Crystal; Symmetry; System; Theory; Remark; Result
α-ZrI2; -; H in an interstitial position; HSE06; -; "E(+1/0) - E_VBM 0.30 eV; E_CBM - E(+1/0) 0.36 eV"
Zn2AlO2N; Cmc21; Li on Zn's site; DD-RSH-CAM; further charges may be stable; "E(0/-1) - E_VBM 2.37 eV; E_CBM - E(0/-1) 2.04 eV"
orthorhombic ZnMoTeO6; P21212; Mo on the Te site; HSE06; -; "E(+2/+1) - E_VBM 1.96 eV; E_CBM - E(+2/+1) 2.17 eV; E(+1/0) - E_VBM 2.53 eV; E_CBM - E(+1/0) 1.60 eV; E(0/-1) - E_VBM 3.19 eV; E_CBM - E(0/-1) 0.94 eV"
tetragonal Ag3InGa2Se6; I-4; Ga vacancy, on the 2b lattice site at 0, 0, 0.5; HSE06; -; "E(0/-1) - E_VBM 0.62 eV; E_CBM - E(0/-1) 0.64 eV; E(-1/-2) - E_VBM 0.69 eV; E_CBM - E(-1/-2) 0.57 eV; E(-2/-3) - E_VBM 0.94 eV; E_CBM - E(-2/-3) 0.32 eV"
Zn2TeSe; P3m1; F on Se's site; HSE06; -; "E(+1/-1) - E_VBM 1.33 eV; E_CBM - E(+1/-1) 0.17 eV"
amorphous Si–O (33.3 at.% Si and 66.7 at.% O); -; Na in an interstitial position, site-averaged; HSE06; "this method failed its lab check; a learned potential made the glass; HSE06 spreads holes too much in silica"; "E(+1/0) - E_VBM 6.78 eV; E_CBM - E(+1/0) 0.71 eV"
orthorhombic TiGeO4; Cmmm; H in an interstitial position; r2SCAN with HSE06 band edges; further charges may be stable; "E(+1/0) - E_VBM 2.79 eV; E_CBM - E(+1/0) 0.11 eV"
cubic Y(BH4)3; Fm-3c; H vacancy; DD-RSH-CAM; -; "E(+1/0) - E_VBM 5.48 eV; E_CBM - E(+1/0) 2.69 eV; E(0/-1) - E_VBM 6.86 eV; E_CBM - E(0/-1) 1.30 eV"
sulvanite-type Cu3NbTe4; -; Nb on the Cu site; DD-RSH-CAM; -; "E(+1/0) - E_VBM 0.61 eV; E_CBM - E(+1/0) 1.02 eV; E(0/-1) - E_VBM 1.27 eV; E_CBM - E(0/-1) 0.36 eV"
trigonal La3Ga5SnO14; P321; Al substitutional on Sn; HSE06; By its imaginary polar vibration the perfect crystal would distort at 0 K, and these numbers are for the undistorted form; "E(+2/-1) - E_VBM 1.15 eV; E_CBM - E(+2/-1) 4.02 eV"
orthorhombic SrCa3Te4; Cmmm; Li substitutional on Sr; HSE06; further charges may be stable; "E(0/-1) - E_VBM 0.05 eV; E_CBM - E(0/-1) 2.26 eV"
YAM (Y4Al2O9); -; Y self-interstitial; HSE06; -; "E(+3/+2) - E_VBM 4.98 eV; E_CBM - E(+3/+2) 1.14 eV; E(+2/+1) - E_VBM 5.07 eV; E_CBM - E(+2/+1) 1.06 eV; E(+1/0) - E_VBM 5.40 eV; E_CBM - E(+1/0) 0.72 eV"
amorphous Zr–Si–O (16.7 at.% Zr, 16.7 at.% Si and 66.7 at.% O); -; Cl substitutional on O, site-averaged; r²SCAN; "the same calculation in HSE06 failed its lab check; a learned potential made the glass"; "E(+1/0) - E_VBM 3.90 eV; E(0/-1) - E_VBM 3.21 eV; E(+1/-1) - E_VBM 3.56 eV"
cubic Hg3ZnS4; P-43m; Li substitutional on Zn; r2SCAN+rVV10 with HSE06 band edges; -; "E(+1/-1) - E_VBM 0.14 eV; E_CBM - E(+1/-1) 0.91 eV"
zincblende GaP; F-43m; P vacancy; r2SCAN with HSE06 band edges; further charges may be stable; "E(-2/-3) - E_VBM 2.08 eV; E_CBM - E(-2/-3) 0.18 eV"
Ca2SnO4; Pbam; Ca vacancy; HSE06; further charges may be stable; "E(+2/+1) - E_VBM 0.84 eV; E_CBM - E(+2/+1) 3.69 eV; E(+1/-2) - E_VBM 1.20 eV; E_CBM - E(+1/-2) 3.33 eV"
wurtzite ZnO; P63mc; Li on Zn's site next to Sn on Zn's site; HSE06; at or just beyond a band edge in HSE06; "E(+1/0) - E_VBM 2.78 eV; E_CBM - E(+1/0) -0.25 eV"
cubic Ga4AsP3; P-43m; C substitutional on P; HSE06; -; "E(0/-1) - E_VBM 0.05 eV; E_CBM - E(0/-1) 1.89 eV"
monoclinic HfO2; P21/c; pair made of a Ta substitutional on Hf and a Sr substitutional on Hf; HSE06; the host may rearrange around Sr_Hf–Ta_Hf(+1); E(+1/0) - E_VBM 0.62 eV
α-AlF3; R-3c; interstitial Ru; r2SCAN with HSE06 band edges; further charges may be stable; "E(0/-1) - E_VBM 8.46 eV; E_CBM - E(0/-1) 2.05 eV; E(-1/-2) - E_VBM 9.71 eV; E_CBM - E(-1/-2) 0.80 eV"
monoclinic Ca2Zr3O8; C2/m; Al substitutional on Zr, 2a (0, 0, 0); HSE06; -; "E(+1/-1) - E_VBM 1.33 eV; E_CBM - E(+1/-1) 4.07 eV"
monoclinic SrSc2F8; C2/m; Sc self-interstitial; r2SCAN with HSE06 band edges; -; "E(+3/+2) - E_VBM 5.99 eV; E_CBM - E(+3/+2) 2.11 eV; E(+2/+1) - E_VBM 6.93 eV; E_CBM - E(+2/+1) 1.17 eV; E(+1/0) - E_VBM 7.13 eV; E_CBM - E(+1/0) 0.97 eV"
KCdSb; P4/nmm; O on Sb's site; HSE06; -; "E(+1/0) - E_VBM 0.36 eV; E_CBM - E(+1/0) 0.01 eV"
orthorhombic NaCdAs; Pnma; In substitutional on Cd; HSE06; -; "E(+1/0) - E_VBM 0.23 eV; E_CBM - E(+1/0) 0.00 eV"